Simulation summary

trigonal CaAs2O6 [P-31m], Ca interstitial (Ca_i) / r2SCAN with HSE06 band edges (remark: further charges may be stable) / full width at half maximum of the emission band at 300 K for hole capture at charge 0: 0.70 eV
Y(CN2)F [P21/m], O on N's site, site 2e at 0.56 0.25 0.78 / r2SCAN with HSE06 band edges / full width at half maximum of the emission band at 300 K for hole capture at charge -1: 0.92 eV
tetragonal CdZn4Se5 [I-4m2], Fe substitutional on Zn (FeZn), at (0, 0, 0.39) on a 4e lattice site / r2SCAN with HSE06 band edges / free-to-bound emission linewidth at 300 K (electron capture in charge state +1): 0.26 eV
triclinic CaSi2O5 [P-1], C substitutional on O (CO), 2i site at (0.07, 0.2, 0.39) / r2SCAN with HSE06 band edges (remark: further charges may be stable) / full width at half maximum of the emission band at 300 K for hole capture at charge -1: 0.76 eV
rhombohedral Na2Ta4O11 [R-3c], O-site vacancy (VO), 36f (0.03, 0.28, 0.53) / r2SCAN with HSE06 band edges (remark: further charges may be stable) / full width at half maximum of the emission band at 300 K for hole capture at charge +1: 0.66 eV
quartz-type AlAsO4, As-on-Al antisite (AsAl) / r2SCAN with HSE06 band edges (remark: further charges may be stable) / free-to-bound emission linewidth at 300 K (electron capture in charge state +2): 0.80 eV
β-SiC, Cr substitutional on Si (CrSi) / HSE06 / free-to-bound emission linewidth at 300 K (electron capture in charge state +1): 0.42 eV
monoclinic K5Y2Si4O13F [P21/m], F-site vacancy (VF) / r2SCAN with HSE06 band edges (remark: further charges may be stable) / full width at half maximum of the emission band at 300 K for hole capture at charge 0: 0.64 eV